Calculated properties

YAu2In4 [P2_1/m, monoclinic] | r²SCAN | principal EFG component Vzz at the Y site 5.62 ×10²¹ V/m² | asymmetry parameter of the electric field gradient at Y 0.09
Ba2Cu3Zn [Fmmm, orthorhombic] | r²SCAN | principal EFG component Vzz at the Zn site 5.32 ×10²¹ V/m² | asymmetry parameter of the electric field gradient at Zn 0.01 | magnitude of e²qQ/h at the Zn site 15.7 MHz | position of the highest-frequency peak in the zinc NQR spectrum 4.71 MHz
TlCaGeCl5 [C2/c, monoclinic] | r2SCAN+rVV10 | principal EFG component Vzz at the Ge site -5.41 ×10²¹ V/m² | asymmetry parameter of the electric field gradient at Ge 0.22 | magnitude of e²qQ/h at the Ge site 25.6 MHz | position of the highest-frequency peak in the germanium NQR spectrum 4.26 MHz
CsScCl3 [P6_3/mmc, hexagonal] | r2SCAN+rVV10 | principal EFG component Vzz at the Cs site -0.21 ×10²¹ V/m² | asymmetry parameter of the electric field gradient at Cs 0.00 | magnitude of e²qQ/h at the Cs site 0.018 MHz | position of the highest-frequency peak in the cesium NQR spectrum 0.004 MHz | principal EFG component Vzz at the Sc site -4.87 ×10²¹ V/m² | asymmetry parameter of the electric field gradient at Sc 0.00
FeSi4As4 [P1] | r²SCAN | principal EFG component Vzz at the Fe site 2.61 ×10²¹ V/m² | asymmetry parameter of the electric field gradient at Fe 0.39
AuSbS2 [P-1] | r2SCAN+rVV10 | principal EFG component Vzz at the Sb site -23.0 ×10²¹ V/m² | asymmetry parameter of the electric field gradient at Sb 0.53 | magnitude of e²qQ/h at the Sb site 302 MHz | position of the highest-frequency peak in the antimony NQR spectrum 86.4 MHz
Zr3NbN4 [R-3m, rhombohedral] | r²SCAN | principal EFG component Vzz at the Nb site -0.57 ×10²¹ V/m² | asymmetry parameter of the electric field gradient at Nb 0.00 | magnitude of e²qQ/h at the Nb site 4.38 MHz | position of the highest-frequency peak in the niobium NQR spectrum 0.730 MHz
CuAgZn [C2/m, monoclinic] | r²SCAN | principal EFG component Vzz at the Cu site 0.77 ×10²¹ V/m² | asymmetry parameter of the electric field gradient at Cu 0.50 | magnitude of e²qQ/h at the Cu site 4.11 MHz | position of the highest-frequency peak in the copper NQR spectrum 2.14 MHz | principal EFG component Vzz at the Ag site -1.28 ×10²¹ V/m² | asymmetry parameter of the electric field gradient at Ag 0.41
MnTa2O6 [Pbcn] | r2SCAN+U | principal EFG component Vzz at the Mn site -2.53 ×10²¹ V/m² | asymmetry parameter of the electric field gradient at Mn 0.05 | magnitude of e²qQ/h at the Mn site 20.2 MHz | position of the highest-frequency peak in the manganese NQR spectrum 6.06 MHz
Y3Ag3Ge2Si [P-62m, hexagonal] | r²SCAN | principal EFG component Vzz at the Y site 3.09 ×10²¹ V/m² | asymmetry parameter of the electric field gradient at Y 0.55 | principal EFG component Vzz at the Ag site 0.42 ×10²¹ V/m² | asymmetry parameter of the electric field gradient at Ag 0.54 | principal EFG component Vzz at the Ge site -7.78 ×10²¹ V/m² | asymmetry parameter of the electric field gradient at Ge 0.00
ordered Hf0.5Ti0.5Ru [P4/mmm, tetragonal] | r²SCAN | principal EFG component Vzz at the Hf site 0.63 ×10²¹ V/m² | asymmetry parameter of the electric field gradient at Hf 0.00 | magnitude of e²qQ/h at the Hf site 51.0 MHz | position of the highest-frequency peak in the hafnium NQR spectrum 10.9 MHz | principal EFG component Vzz at the Ti site -0.44 ×10²¹ V/m² | asymmetry parameter of the electric field gradient at Ti 0.00
NaGa3O2F6 [P-3m1] | r²SCAN | principal EFG component Vzz at the F site -7.99 ×10²¹ V/m² | asymmetry parameter of the electric field gradient at F 0.62
CrCo2Zn [P4/mmm, tetragonal] | r²SCAN | principal EFG component Vzz at the Cr site -2.30 ×10²¹ V/m² | asymmetry parameter of the electric field gradient at Cr 0.39 | magnitude of e²qQ/h at the Cr site 8.36 MHz | position of the highest-frequency peak in the chromium NQR spectrum 4.29 MHz | principal EFG component Vzz at the Co site -2.45 ×10²¹ V/m² | asymmetry parameter of the electric field gradient at Co 0.87
Ti3CrCo2 [Cmmm, orthorhombic] | r²SCAN | principal EFG component Vzz at the Cr site -2.52 ×10²¹ V/m² | asymmetry parameter of the electric field gradient at Cr 0.27 | magnitude of e²qQ/h at the Cr site 9.15 MHz | position of the highest-frequency peak in the chromium NQR spectrum 4.63 MHz | principal EFG component Vzz at the Co site 1.36 ×10²¹ V/m² | asymmetry parameter of the electric field gradient at Co 0.02
BaAg2In2 [I4/mmm, tetragonal] | r²SCAN | principal EFG component Vzz at the In site 0.61 ×10²¹ V/m² | asymmetry parameter of the electric field gradient at In 0.00 | magnitude of e²qQ/h at the In site 11.3 MHz | position of the highest-frequency peak in the indium NQR spectrum 1.88 MHz
ZrRu3Ga2 [P4/mmm, tetragonal] | r²SCAN | principal EFG component Vzz at the Zr site 0.25 ×10²¹ V/m² | asymmetry parameter of the electric field gradient at Zr 0.00 | magnitude of e²qQ/h at the Zr site 1.07 MHz | position of the highest-frequency peak in the zirconium NQR spectrum 0.322 MHz | principal EFG component Vzz at the Ga site -1.73 ×10²¹ V/m² | asymmetry parameter of the electric field gradient at Ga 0.00
Ca5(PO4)3Cl [P6_3/m, hexagonal] | r²SCAN | principal EFG component Vzz at the P site -0.85 ×10²¹ V/m² | asymmetry parameter of the electric field gradient at P 0.89 | principal EFG component Vzz at the Cl site 1.35 ×10²¹ V/m² | asymmetry parameter of the electric field gradient at Cl 0.00 | magnitude of e²qQ/h at the Cl site 2.67 MHz | position of the highest-frequency peak in the chlorine NQR spectrum 1.33 MHz
RbMgVCl6 [C2, monoclinic] | r2SCAN+U+rVV10 | principal EFG component Vzz at the Rb site -3.44 ×10²¹ V/m² | asymmetry parameter of the electric field gradient at Rb 0.05 | magnitude of e²qQ/h at the Rb site 11.1 MHz | position of the highest-frequency peak in the rubidium NQR spectrum 5.56 MHz | principal EFG component Vzz at the Mg site 0.169 ×10²¹ V/m² | asymmetry parameter of the electric field gradient at Mg 0.68
ordered Ba1.5Sr0.5Pd [C2/m, monoclinic] | r2SCAN+rVV10 | principal EFG component Vzz at the Sr site 1.38 ×10²¹ V/m² | asymmetry parameter of the electric field gradient at Sr 0.08 | magnitude of e²qQ/h at the Sr site 10.2 MHz | position of the highest-frequency peak in the strontium NQR spectrum 1.70 MHz
Sr2PdAg3Ga4 [P-4m2, tetragonal] | r²SCAN | principal EFG component Vzz at the Sr site 0.39 ×10²¹ V/m² | asymmetry parameter of the electric field gradient at Sr 0.07 | magnitude of e²qQ/h at the Sr site 2.86 MHz | position of the highest-frequency peak in the strontium NQR spectrum 0.477 MHz | principal EFG component Vzz at the Pd site 4.09 ×10²¹ V/m² | asymmetry parameter of the electric field gradient at Pd 0.00
In2Sn2Se5 [C2/m, monoclinic] | r2SCAN+rVV10 | principal EFG component Vzz at the In site -11.8 ×10²¹ V/m² | asymmetry parameter of the electric field gradient at In 0.35 | magnitude of e²qQ/h at the In site 220 MHz | position of the highest-frequency peak in the indium NQR spectrum 36.3 MHz | principal EFG component Vzz at the Sn site 1.12 ×10²¹ V/m² | asymmetry parameter of the electric field gradient at Sn 0.34
TiPt2Ga2 [Pmmn, orthorhombic] | r²SCAN | principal EFG component Vzz at the Ti site -2.49 ×10²¹ V/m² | asymmetry parameter of the electric field gradient at Ti 0.44 | magnitude of e²qQ/h at the Ti site 14.9 MHz | position of the highest-frequency peak in the titanium NQR spectrum 3.12 MHz
La2PtO4 [Cmce, orthorhombic] | r²SCAN | principal EFG component Vzz at the La site 10.3 ×10²¹ V/m² | asymmetry parameter of the electric field gradient at La 0.03 | magnitude of e²qQ/h at the La site 51.1 MHz | position of the highest-frequency peak in the lanthanum NQR spectrum 10.9 MHz
TaMnRuAl [P4mm, tetragonal] | r²SCAN | principal EFG component Vzz at the Ta site -8.91 ×10²¹ V/m² | asymmetry parameter of the electric field gradient at Ta 0.66 | magnitude of e²qQ/h at the Ta site 683 MHz | position of the highest-frequency peak in the tantalum NQR spectrum 140 MHz | principal EFG component Vzz at the Mn site 2.20 ×10²¹ V/m² | asymmetry parameter of the electric field gradient at Mn 0.91